[a fit to the RPA's screening (on r2SCAN's bands)] tetragonal tristrontium aluminate (Sr3Al2O6) (I4/mmm, tetragonal): inverse screening radius = 1.44 Å⁻¹
[r2SCAN+rVV10] Y5GeTe5 (C2/m): D(E_F) with spin-orbit interaction = 0.22 per eV per atom
[hybrid DFT (HSE06)] a-O-In (40 at.% In, balance O), Pd at the In position, site-averaged (remark: this method failed its lab check; a learned potential made the glass; only 2 of 6 sites gave a value): defect U_eff, charge state -2 = 0.44 eV
[r2SCAN+rVV10] La2Yb2Te5 (P21/m) (remark: the magnetic order is undecided): maximum local magnetic moment = 0.22 Bohr magnetons, magnetization = 0.01 T, abs(P(E_F)) = 79 %, ferromagnetic stabilization energy relative to the lowest competing magnetic order = 0.0 meV per magnetic atom
[hybrid DFT (HSE06)] kieserite-type ZnSeO4·H2O, (010) slab, terminated by half a layer of Zn over 2 O, from the bulk band edges: surface EA = 4.4 eV
[DFT (r2SCAN)] LaFe2GeC (Cmcm): elastic tensor component C44 = 53.2 GPa, elastic tensor component C55 = 87.4 GPa, elastic tensor component C66 = 60.0 GPa
[r2SCAN+rVV10] tetragonal cadmium indium selenide (CdIn2Se4) (P-42m, tetragonal), at 300 kelvin: frequency at 50% cumulative lattice thermal conductivity for 100 nm grains = 40 1/cm, frequency at 90% cumulative lattice thermal conductivity for 100 nm grains = 78 1/cm
[r2SCAN+rVV10 shifted to the HSE06 gap] orthorhombic RbAg2CuSe2 (rubidium silver copper selenide) (Pnnm, orthorhombic): zero-frequency electronic refractive index = 2.64, ion-clamped dielectric constant = 6.95, n at 589 nm = 3.39, double refraction at long wavelengths = 0.217, birefringence value (Δn) at λ = 589 nm = 0.759, optical absorption edge at 1 μm⁻¹ (direct transitions only) = 1.98 eV
[SevenNet-l3i5 (machine-learned potential)] rutile MoO2 (P42/mnm), +1.2% shear strain between [110] and [001]: wavenumber of the lowest-lying optical phonon at the Brillouin zone centre (negative if imaginary) = 123.6 1/cm
[the RPA on formation and cohesion (on r2SCAN's orbitals)] NiHf2Te2 (P-3m1): formation energy in the random phase approximation = -0.44 eV atom⁻¹, RPA cohesive energy = 4.71 eV atom⁻¹
[HSE06 with spin–orbit coupling] 3R-tungsten(IV) selenide: undoped thermopower S at 900 K with relaxation time inversely proportional to the DOS = -88 μV/K
[r2SCAN+rVV10] monoclinic SbSe2TeY4 (P2/m, monoclinic): density of electronic states at ε_F = 0.40 per eV per atom
[r2SCAN+U] monoclinic CaO8P2Pu (C2/m, monoclinic): energy above the hull (EAH) = 68 meV atom⁻¹, density ρ = 4.87 g/cm^3
[DFT (r2SCAN)] orthorhombic ZrTa4Mo intermetallic (Amm2, orthorhombic), +3% equibiaxial strain in (010): a-axis length = 4.887 Å, b lattice parameter = 3.164 Å, cell length c = 14.48 Å, density ρ = 13.52 g/cm^3, ⟨d_NN⟩ = 2.798 Å, smallest first-neighbour distance of tantalum = 2.768 Å
[DFT (r2SCAN)] tetragonal Zr2Pd2Cu intermetallic (P4/mbm, tetragonal): formation enthalpy = -0.4 eV atom⁻¹
[hybrid DFT (HSE06)] monoclinic SrYScTe4 (strontium yttrium scandium telluride) (P2/m, monoclinic), ε_biax = +2.4% in the (001) plane, all other strains zero: calculated direct band gap = 1.425 eV, strain energy = 10.61 meV atom⁻¹, avg. in-plane stress (+ = tension) = 1.877 GPa
[DFT (r2SCAN)] tetragonal CaHf4Ir5 intermetallic (P4/mmm, tetragonal): D(E_F) with spin-orbit interaction = 0.59 per eV per atom, cohesive energy with SOC = 6.71 eV atom⁻¹
[r2SCAN+U] tetragonal Sr5Mn5O13 (strontium manganese oxide) (P4/m, tetragonal), neutral O monovacancy, 1c site (0.5, 0.5, 0), under O-rich conditions: change in net magnetic moment = 0.0 Bohr magnetons
[r2SCAN with the gap of HSE06, with independent particles] triclinic Al3Ga2I9S (P1, triclinic): Im(ñ) of the film at 193 nm = 1.14, real part of the film's complex refractive index at 193 nm = 2.22
[r2SCAN+U+rVV10] Cd2MnBr6 (P-31m): electron DOS mass m_de = 0.32 m_0, 300 K effective density of conduction-band states N_C = 4.6e+18 cm^-3, E(next same-spin CB) − E(lowest CB) = 0.61 eV, hole effective mass = 3.6 m_0, density-of-states mass m_d* for holes = 7.7 m_0, effective density of states for holes at T = 300 K = 5.4e+20 cm^-3
[G0W0 from r2SCAN] orthorhombic Dy4GaS9Sb (Aea2, orthorhombic), geometry optimized with r2SCAN (remark: 4f levels left out): calculated E_g^dir = 3.55 eV; vs experiment: band gap = 2.58 eV (orthorhombic)
[DFT (r2SCAN)] Cu2(PO4)F (C2/c), neutral Cu vacancy, site 8f at 0.06 0.24 0.0, Cu-rich: unrelaxed defect formation energy = 4.81 eV, change in net magnetic moment = 1 Bohr magnetons
[DFT (r2SCAN)] rhombohedral barium silicofluoride (BaSiF6) (R-3m, rhombohedral): elastic tensor component C11 = 110 GPa, elastic tensor component C12 = 42.6 GPa, elastic tensor component C13 = 30.5 GPa, elastic tensor component C33 = 137 GPa, elastic tensor component C44 = 18.7 GPa, elastic tensor component C14 = 2.6 GPa
[r2SCAN+rVV10] Al(100) [Fm-3m]/SiB3(100) [Imma] stack (remark: this method failed a lab check: work of separation): ideal work of separation (W_sep) = 2.59 J m⁻²